DFT results

## Ni₅CuAl₆ (space group No. 65)
SevenNet-l3i5 (machine-learned potential) results
cell volume: 292.1 Å³
number of formula units Z: 2

## CaCd₃Ge₄P₈ (space group No. 81)
DFT (r2SCAN) results
cell volume (16 atoms): 371.4 Å³

## Ti₂ON₂ (space group No. 1)
hybrid DFT (HSE06) results
cell volume (Z = 8): 414.4 Å³

## V5FeC2 (space group Pmn21)
hybrid DFT (HSE06) results
cell volume: 165.0 Å³
number of formula units Z: 2

## SrFeAl₂ (space group No. 11)
hybrid DFT (HSE06) results
cell volume: 183.5 Å³
number of formula units Z: 2

## Bi₂InTe₂Se₂Cl (space group No. 8)
PET-MAD-S 1.6 (machine-learned potential) results
remark: doubtful: this method may have relaxed the cell to another structure than the given one
cell volume: 489.3 Å³
number of atoms in the cell: 16

## Ba4InNbO8 (space group Cmmm)
DFT (r2SCAN) results
cell volume: 463.7 Å³
number of atoms in the cell: 28

## orthorhombic OsB2 (space group Pmmn)
PET-OMat-S (machine-learned potential) results
cell volume (6 atoms): 55.76 Å³

## La₂FeAlO₆ (space group No. 123)
CHGNet 0.3.0 (machine-learned potential) results
cell volume (Z = 1): 116.7 Å³
volume per atom: 11.67 Å³

## Ru7Ni (space group Pmmm)
DFT-PBEsol results
cell volume: 104.4 Å³
number of atoms in the cell: 8

## Be₂Si (space group No. 225)
vdW-DF2 results
cell volume: 150.3 Å³
number of formula units Z: 4

## CaCo₂O₄ (space group No. 11)
DFT (r2SCAN) results
cell volume: 297.9 Å³
number of atoms in the cell: 28